Crystal, Space group, Case, lab value, Functional, Remark, Result
NiAs-type NbS, P63/mmc, "+3% biaxial strain in the (10-10) plane, other dimensions held", -, HSE, -, lowest zone-centre optic mode frequency (negative when imaginary) 125.0 cm-1
In3Al2AsSb4, R3m, 3 GPa, -, SevenNet-l3i5 (machine-learned potential), -, lowest zone-centre optic mode frequency (negative when imaginary) 16.74 cm-1
MgPb3S3Se, R3m, -, -, PET-MAD-S 1.6 (machine-learned potential), -, lowest zone-centre optic mode frequency (negative when imaginary) 37.45 cm-1
MgMn3SeSTe2, Pm, -, -, GGA-PBEsol, not the ground state, lowest zone-centre optic mode frequency (negative when imaginary) 31.86 cm-1
TiNb2AlC2, P63/mmc, -, -, GGA-PBEsol, -, lowest zone-centre optic mode frequency (negative when imaginary) 74.26 cm-1; phonon resistivity ρ_ph perpendicular to c at T = 300 K 15.53 μΩ-cm; c-axis ρ_e-ph at 300 K 58.78 μΩ-cm; EPC constant λ 0.254; conduction-electron mean free path at 300 K 9.892 nm
MgCu2SnSe4, P-42m, -, -, PET-OMat-S (machine-learned potential), -, "lowest zone-centre optic mode frequency (negative when imaginary) 44.30 cm-1; isotropic average of the lattice thermal conductivity tensor at 300 K 4.219 W/m·K; lattice thermal conductivity perpendicular to the c axis at 300 K 4.399 W/m·K; c-axis component of the lattice thermal conductivity tensor at 300 K 3.860 W/m·K; isotopically pure lattice thermal conductivity κ_pure at 300 K, averaged over x, y and z 4.273 W/m·K"
Y3NbO7, Cmcm, -, -, GGA-PBEsol, -, lowest zone-centre optic mode frequency (negative when imaginary) -98.20 cm-1; mean electronic dielectric constant ε_∞ 4.993; long-wavelength index of refraction (isotropic average) 2.234
AgGaTe2, I-42d, -, -, BLYP+D4, -, lowest zone-centre optic mode frequency (negative when imaginary) 19.85 cm-1
barium tin tetrafluoride, Amm2, -, -, SG4, -, lowest zone-centre optic mode frequency (negative when imaginary) 91.73 cm-1; mean electronic dielectric constant ε_∞ 2.811; long-wavelength index of refraction (isotropic average) 1.677
Rb2LiYF6, Fm-3m, -, -, N12, -, lowest zone-centre optic mode frequency (negative when imaginary) 73.31 cm-1; mean electronic dielectric constant ε_∞ 2.148; long-wavelength index of refraction (isotropic average) 1.466; n_e − n_o 0.000
C7H4I2O, P21, -, -, rVV10, -, lowest zone-centre optic mode frequency (negative when imaginary) 13.65 cm-1
RbC, P-62m, -, -, r²SCAN, -, lowest zone-centre optic mode frequency (negative when imaginary) -34.22 cm-1; mean electronic dielectric constant ε_∞ 2.639; long-wavelength index of refraction (isotropic average) 1.625; n_e − n_o 0.087
Ga5AlP4Sb2, Pmm2, "(001) biaxial strain, ε = +0.75%", -, r²SCAN, -, lowest zone-centre optic mode frequency (negative when imaginary) 54.42 cm-1
Sc5Ag4Si, P4/mmm, -, -, PET-OMat-S (machine-learned potential), -, lowest zone-centre optic mode frequency (negative when imaginary) 38.76 cm-1
Pt5SnP, P4/mmm, -, -, GGA-PBEsol, -, lowest zone-centre optic mode frequency (negative when imaginary) 53.18 cm-1
In4AlP2Sb3, R3m, -, -, BEEF-vdW, -, lowest zone-centre optic mode frequency (negative when imaginary) 25.18 cm-1
K2Pb2S3, C2/m, -, -, PET-OMAD-S (machine-learned potential), -, lowest zone-centre optic mode frequency (negative when imaginary) 36.20 cm-1
B5P2As2Sb, R3m, -, -, GFN1-xTB (tight binding), -, lowest zone-centre optic mode frequency (negative when imaginary) 76.04 cm-1
Mg2Cd3S3Te2, R3m, -, -, PET-OMat-S (machine-learned potential), -, lowest zone-centre optic mode frequency (negative when imaginary) 23.97 cm-1
CaLa2VO6, R-3, -, -, MACE-MPA-0 (machine-learned potential), -, lowest zone-centre optic mode frequency (negative when imaginary) 41.20 cm-1
Ti2Rh, I4/mmm, -, -, SG4, -, lowest zone-centre optic mode frequency (negative when imaginary) 180.8 cm-1
La2PtCuGe2, P-6m2, -, -, HSE, -, lowest zone-centre optic mode frequency (negative when imaginary) 25.75 cm-1
Ta2WRu3, Amm2, -, -, GGA-PBEsol, -, lowest zone-centre optic mode frequency (negative when imaginary) 85.03 cm-1
γ-InSe, R3m, at 2 GPa, "InSe (γ, R3m) at ambient pressure: thermal conductivity 8.5 W/(m K) (in the basal plane), thermal conductivity 0.76 W/(m K) (along c)", rev-vdW-DF2, -, "lowest zone-centre optic mode frequency (negative when imaginary) 39.47 cm-1; isotropic average of the lattice thermal conductivity tensor at 300 K 6.193 W/m·K; lattice thermal conductivity perpendicular to the c axis at 300 K 7.820 W/m·K; c-axis component of the lattice thermal conductivity tensor at 300 K 2.939 W/m·K; isotopically pure lattice thermal conductivity κ_pure at 300 K, averaged over x, y and z 6.298 W/m·K"
Ta5Fe, P4/mmm, -, -, HSE12s, doubtful: it relaxed to a cell whose proportions differ from the given one's by over 8%, lowest zone-centre optic mode frequency (negative when imaginary) 74.55 cm-1
Cu5In, C2/m, "(001) biaxial strain, ε = +3%", -, GGA-PBEsol, -, lowest zone-centre optic mode frequency (negative when imaginary) 68.77 cm-1
Nb2VCN2, Cm, -, -, GGA-PBEsol, -, lowest zone-centre optic mode frequency (negative when imaginary) 216.2 cm-1; EPC constant λ 0.311; conduction-electron mean free path at 300 K 5.360 nm
BaCa3Pd, I4mm, -, -, GGA-PBEsol, -, lowest zone-centre optic mode frequency (negative when imaginary) 56.75 cm-1
BaAu2SnS2Se2, C2, -, -, r²SCAN, -, lowest zone-centre optic mode frequency (negative when imaginary) 34.40 cm-1
InAl4P4As, R3m, -, -, PET-OMat-S (machine-learned potential), -, lowest zone-centre optic mode frequency (negative when imaginary) 48.06 cm-1
Y2ZnIn, P4/mmm, under uniaxial strain of -2.4% in the [001] direction, -, HSE, -, lowest zone-centre optic mode frequency (negative when imaginary) 105.7 cm-1
HfZn2Si, P4/mmm, -, -, HSE, -, lowest zone-centre optic mode frequency (negative when imaginary) 116.4 cm-1